When aluminum-doped 4H-SiC with a doping concentration of 10^17.6 cm⁻³, annealed at 1200 °C after growth at 1400 °C, an anion share of 1 and a hydrogen pressure of 10^−1 bar is calculated with VASP (PBEsol with hybrid band edges) (remark: hydrogen from H2 or its compound with the anion, whichever gives it the lower chemical potential), the log10 of the p-type carrier density in 1/cm³ is 15.63, the acceptor ionization energy is 0.354 eV, the common logarithm of the compensating charge per cubic centimetre is 12.21 and the dopant chemical potential relative to saturation is -0.886 eV.